DFT results

compound & space group & case & functional & remark & result \\
\hline
Pd3 Pt2 Ru1 Si3 & Amm2, no. 38 & - & DFT-r2SCAN & - & atomic volume 14.3 A^3/atom \\
Ir1 P1 Pr1 & I4$_{1}$md, no. 109 & - & DFT-r2SCAN & - & Bader partial charge averaged over Pr sites 1.69 e; Bader partial charge averaged over Ir sites -1.00 e; Bader partial charge averaged over P sites -0.69 e \\
In2 Sn1 Te2 & C2/m, no. 12 & 119Sn Mössbauer spectroscopy & r²SCAN+rVV10 & - & Sn isomer shift relative to CaSnO$_{3}$ or SnO$_{2}$ 3.27 mm/s; quadrupole splitting ΔE$_{Q}$ of Sn 0.86 mm/s; electric field gradient V$_{zz}$ at Sn -10.4 ×10²¹ V/m² \\
Zn4SbAsI2 & I-4 & - & DFT-HSE06 & - & theoretical bandgap 2.00 eV \\
Ra1 Sr2 Te3 & P$\bar{3}$m1, no. 164 & - & r²SCAN+rVV10 & - & energy offset between the first and second valence bands 0.00 eV \\
Cd1 O3 Sr2 & Imm2, no. 44 & - & DFT-PBEsol & - & frequency of the lowest Γ-point optical mode (negative values denote imaginary frequencies) 34.93 1/cm; ⟨ε$_{∞}$⟩ 4.807; long-wavelength refractive index n$_{∞}$ averaged over polarisation directions 2.192 \\
Al2 N8 Sn3 Zn3 & Pm, no. 6 & neutral zinc self-interstitial ($\mathrm{Zn_{i}}$), supercell size: 32 atoms, reference: pure elements & DFT (LDA) & doubtful: it includes the strain energy of another functional's geometry & energy of formation 0.66 eV \\
Cs3VO2(SO4)2 & P2/c & - & DFT-r2SCAN & - & ρ 3.52 g/cm3 \\
Nb1 Se4 Ti1 & P2/m, no. 10 & - & r²SCAN+rVV10 & metallic, and in good metals electrons carry most of the heat & Pugh ratio (K/G) 1.91; P-wave velocity V$_{P}$ 3.43 km/s; v$_{t}$ 1.90 km/s; average acoustic velocity 2.12 km/s; Debye temperature θ$_{D}$ 223 K; amorphous limit of the lattice thermal conductivity 0.50 W/(m·K) \\
B2 Ba1 O7 Sc2 & R32, no. 155 & - & DFT-r2SCAN & - & ab-plane effective electron mass 0.62 mₑ; m$_{e}$* along c 0.75 mₑ \\
Ca5 O6 Zn1 & C2/m, no. 12 & substitutional nickel impurity at the zinc site ($\mathrm{Ni_{Zn}}$) & r²SCAN with HSE06 band edges & - & E$_{ZPL}$ (electron capture, initial charge +1) 3.93 eV; relaxation energy for electron capture in charge state +1 1.56 eV; mean phonon energy ħω for electron capture at q = +1 53 meV; HR factor S, lower limit (e⁻ capture, charge state +1) 29.3; classical electron capture barrier ΔE$_{b}$ (initial charge +1) 0.90 eV; free-to-bound emission peak (radiative electron capture, initial q = +1) 2.37 eV \\
Ba4PbCl10 & R-3m & - & r²SCAN+rVV10 & - & ΔH$_{f}$ -2.69 eV/atom \\
Cr8 Ir1 & I4/mmm, no. 139 & - & DFT-r2SCAN & - & ΔH$_{f}$ 0.01 eV/atom \\
YbNb(BO3)2 & R-3 & - & DFT-HSE06 & - & theoretical bandgap 0.00 eV \\
scandium(III) selenide (Sc$_{2}$Se$_{3}$) & C2/m, no. 12 & n-type conduction & r²SCAN+SOC & The undoped crystal's own electrons and holes change the coefficient by 10 μV/K or more up to 10¹⁸ per cm³ at 900 K, and the second set's often at heavier doping and lower temperature too. Those values hang on the gap, and on giving electrons and holes the same relaxation time. r2SCAN usually makes a gap too narrow. HSE06 gives these bands a gap of 1.24 eV & Seebeck coefficient (1e+18 cm⁻³ doping, 900 K) -364 μV K⁻¹; Seebeck coefficient (1e+19 cm⁻³ doping, 900 K) -457 μV K⁻¹; Seebeck coefficient (1e+20 cm⁻³ doping, 900 K) -269 μV K⁻¹; Seebeck coefficient (1e+21 cm⁻³ doping, 900 K) -100 μV K⁻¹ \\
ordered Zr$_{0.5}$Ti$_{0.5}$IrSb & P$\bar{4}$m2, no. 115 & - & DFT-HSE06 & - & total magnetic moment per atom 0.00 μB per atom \\
cubic perovskite cesium magnesium fluoride & - & - & DFT-r2SCAN & - & electron effective mass 0.45 mₑ \\
iron monoaluminide (FeAl) & P4/mmm, no. 123 & (100) surface plane, top layer a half-occupied layer of Fe, then Al & DFT-r2SCAN & - & E$_{vac}$ − E$_{F}$ 4.15 eV \\
osmium tetrabromide (OsBr$_{4}$) & Pbca, no. 61 & - & r²SCAN+rVV10 & - & maximum integrated spin magnetization within an atomic sphere 1.07 Bohr magnetons; avg. spin splitting (VBM − 1 eV to VBM) 0.007 eV; splitting between spin-up and spin-down bands averaged over the bottom 1 eV of empty states 0.005 eV; energy difference E$_{non}$-AM − E$_{AM}$ between the most stable non-altermagnetic and altermagnetic orders 0.7 meV per magnetic atom \\
B5 Cd1 F3 O7 & Cmc2$_{1}$, no. 36 & - & DFT-r2SCAN & - & E above hull 0.0 meV atom⁻¹; cohesive energy (E$_{coh}$) 6.01 eV/atom; ρ 3.46 g/cm3 \\
Cr1 Hg2 Se6 Ta2 & C2/m, no. 12 & - & r²SCAN+rVV10 & - & ΔH$_{f}$ -0.65 eV/atom \\
In2 O7 Ti2 & C2/m, no. 12 & interstitial hydrogen atom ($\mathrm{H_{i}}$), Δμ at the growth limit of lowest defect ΔH$_{f}$ & r²SCAN with HSE06 band edges & - & formation energy (charge +1, Fermi level at VBM) -2.34 eV; formation energy (charge 0, Fermi level at VBM) 1.62 eV; formation energy (charge -1, Fermi level at VBM) 6.11 eV \\
LaZnSn & P63/mmc & - & r²SCAN+SOC & The undoped crystal's own electrons and holes change the coefficient by 10 μV/K or more up to 10²⁰ per cm³ at 300 K, up to 10²¹ at 600 K and up to 10²¹ at 900 K, and the second set's often at heavier doping and lower temperature too. Those values, of which some even have their sign reversed, hang on the overlap, and on giving electrons and holes the same relaxation time. r2SCAN can close a real gap. HSE06 gives these bands no gap & 300 K conductivity-to-relaxation-time ratio (undoped) 50 ×10¹⁸ per Ω m s; 600 K conductivity-to-relaxation-time ratio (undoped) 51 ×10¹⁸ per Ω m s; 900 K conductivity-to-relaxation-time ratio (undoped) 53 ×10¹⁸ per Ω m s \\
Cu1 La1 Ni4 & P$\bar{6}$m2, no. 187 & - & r²SCAN+SOC & - & orbital magnetic moment of lanthanum with spins along c -0.003 Bohr magnetons \\